DFT results

1. CuAlCr₄Te₈ in No. 216, at T = 300 K: r²SCAN+rVV10 lattice thermal conductivity κL 9.1 W m⁻¹ K⁻¹, isotopically pure lattice thermal conductivity 9.4 W m⁻¹ K⁻¹, polycrystalline lattice thermal conductivity (100 nm grain size) 3.9 W m⁻¹ K⁻¹, phonon thermal diffusivity 6.0 mm²/s, volumetric specific heat at constant volume 1.52 MJ/(m³ K), heat-capacity-weighted relative anharmonic linewidth (% of phonon frequency) 0.82
2. BaSrGe in No. 216: DFT-r2SCAN wavenumber of the lowest-lying optical phonon at the Brillouin zone centre (negative if imaginary) 98.76 cm⁻¹
3. Ba₃V(BO₃)₃ in No. 148: r²SCAN+U opposite-spin valence band edge below the VBM 1.43 eV, opposite-spin CBM relative to the overall CBM 1.26 eV
4. ML HfSe₂ supported on Mo(110): r²SCAN+rVV10 unrelaxed interfacial cleavage energy 1.436 J m⁻², equilibrium interlayer distance deq 2.37 Å, work function Φ of the contact 4.650 eV, vacuum level change (sheet-covered minus bare surface) 0.174 eV
5. Na₄LiVCl₈ in No. 65: r²SCAN+U ⟨μ_spin(V)⟩ including induced moments 2 μ_B
6. C₁₀H₉NO₆ in No. 2: r²SCAN+rVV10 effective mass of holes at an angle of 10° to [10−1] 2.8 m_e, hole effective mass mh* at 3° from the b* axis 34 m_e
7. YMgAl in No. 74: DFT-r2SCAN reflectivity at 450 nm 52 %, reflectivity at 550 nm 56 %, reflectivity at 633 nm 58 %, reflectivity at 650 nm 58 %
8. ordered VBr₁.₅Cl₁.₅ in No. 1: r²SCAN+U+rVV10 shifted to the HSE06 gap direct absorption edge (α = 1 μm⁻¹) 2.81 eV, computed absorption edge offset above Eg 0.03 eV, direct absorption edge (α = 10 μm⁻¹) 3.32 eV, optical absorption coefficient for vertical transitions at a wavelength of 589 nm 0.00 per μm, ideal solar cell efficiency η (thickness L = 0.5 μm, direct absorption) 6.6 %
9. TaS₂ in No. 14: DFT (LDA) density of states within about 0.4 eV of the Fermi energy 0.412 states/eV per atom
10. NaGeSi₂As₃ in No. 173: r²SCAN, for one domain at 0 K absolute value of the piezoelectric charge constant d33 along the c axis 13.5 pC/N
11. Mg₆Hf₂ZrIn₃ in No. 12, under 8 GPa pressure: DFT-r2SCAN density of states within about 0.4 eV of the Fermi energy 0.386 states/eV per atom
12. NaGeVSe₃ in No. 11: r²SCAN+SOC spin part of the magnetisation 0.17 T
13. Hf2ZrNi2Pd2As4 in Pm: DFT-r2SCAN Hf 5d orbital occupancy per atom 3.1, barycentre of the filled part of the Hf 5d band referenced to the Fermi energy -3.37 eV, Zr 4d orbital occupancy per atom 3.1, barycentre of the filled part of the Zr 4d band referenced to the Fermi energy -3.03 eV, Ni 3d orbital occupancy per atom 8.9, barycentre of the filled part of the Ni 3d band referenced to the Fermi energy -2.40 eV
14. Fe₂NiPt₅ in No. 55: DFT-r2SCAN 3d-projected local density of states at the Fermi level per eV per iron atom 0.57, 3d-projected local density of states at the Fermi level per eV per nickel atom 0.77, 5d-projected local density of states at the Fermi level per eV per platinum atom 0.41
15. Zr₄PdAu in No. 97: DFT (LDA) bulk modulus 150 GPa
16. MoSi₃C₄ in No. 42, Aem2 configuration: DFT-HSE06 maximum spin magnetic moment on a single atom 1.642 μ_B